First-principles data

compound & space group & case & method & workfunction [eV] \\
\hline
CuS2 & Pa-3 & (100) surface, ending in S over Cu & r2SCAN meta-GGA & 5.31 \\
(111) NdPd2Sn2 surface & P4/nmm & - & r2SCAN meta-GGA & 4.02 \\
(0001) CN3Ti4 surface & R-3m & terminated by a half-occupied layer of Ti over N and Ti & r2SCAN meta-GGA & 3.71 \\
(121) InMg4 surface & I4/m & - & r2SCAN meta-GGA & 3.76 \\